crystal; symmetry; system; functional; remark; result
HfSiO4; -; K_i migration, zircon-type, +1 charge state; RPA+ on r²SCAN's orbitals; this method missed its lab check; diffusion barrier along [0 0 1] 0.04 eV
GeO2; -; Na_i migration, α-quartz, +1 charge state; CCSD(T) embedded in RPA+; "1 of the search's elastic bands or relaxations gave no result, which could hide a lower path; this method missed its lab check"; diffusion barrier along [0 0 1] 0.09 eV
TiO2; -; Ni_i migration, rutile, +2 charge state, unpaired electrons: 2; CCSD(T) embedded in RPA+; "By the program's test, r2SCAN's top is a crossing of two electronic states, and not a smooth saddle; this method missed its lab check"; diffusion barrier along [0 0 1] 0.90 eV
HfO2; P21/c; migration of the Si_Hf–V_Hf pair, monoclinic, -4 charge state; DFT-r2SCAN; -; "migration energy barrier along the [1 -1 -1] direction 4.83 eV; highest saddle-point energy for solute jumps 4.11 eV; upper bound on the 3D migration barrier 5.05 eV"
Si; -; La_i migration, +3 charge state; DFT-HSE06; "At the highest saddle the closed shell isn't the lowest electronic state; If the spin changes on the way, to 2 unpaired electrons, the barrier in r2SCAN could be as low as 0.94 eV; If the spin changes on the way, to 2 unpaired electrons, the barrier in HSE06 could be as low as 1.17 eV"; energy barrier for three-dimensional migration 1.31 eV
Zn8Se7S; F-43m; Zn_i migration, ion charge: 2, path: the easiest; r²SCAN on a learned potential's paths; -; migration energy ΔEm 0.64 eV
BN; F-43m; C_i migration, zinc-blende, neutral; DFT-r2SCAN; -; energy barrier for three-dimensional migration 1.81 eV
SrBi2O6; P-31m; migration of the Sr vacancy, ion charge: 2, path: the easiest; r²SCAN on a learned potential's paths; -; migration energy ΔEm 2.44 eV
Y3Al5O12; -; Fe_i migration, garnet, +3 charge state, unpaired electrons: 5; RPA+ on r²SCAN's orbitals; this method missed its lab check; migration barrier in all three dimensions 0.93 eV
Si3N4; -; Ar_i migration, β-phase, neutral; CCSD(T) embedded in RPA+; this method missed its lab check; diffusion barrier along [0 0 1] 0.05 eV
SiO2; -; P_i migration, α-quartz, -1 charge state; DFT-r2SCAN; this method missed its lab check; diffusion barrier along [0 0 1] 1.36 eV
ZnO; P63mc; C migration by the interstitial mechanism, wurtzite, charge +2; DFT-HSE06; -; (0 0 1) in-plane migration barrier 1.29 eV
Ga2O3; -; migration of the Y_Ga–V_Ga pair, β-phase, -3 charge state; DFT-HSE06; "r2SCAN's barrier changed by +0.34 eV from the smaller supercell to the larger, so it may not be converged in the cell's size; In r2SCAN a form with the empty site further from the guest, or the host further rearranged, lies up to 0.2 eV below the lowest compact form; r2SCAN's value in the smaller cell, where this and the later corrections are taken, differs from the larger cell's by 0.34 eV; this method missed its lab check"; diffusion barrier along [0 1 0] 1.82 eV
ZnS; F-43m; B migration by the interstitial mechanism, zinc-blende, charge +3; DFT-r2SCAN; -; energy barrier for three-dimensional migration 1.17 eV
ZnTe; -; migration of the Cd_Zn–V_Zn pair, -2 charge state; RPA+ on r²SCAN's orbitals; this method missed its lab check; migration barrier in all three dimensions 1.34 eV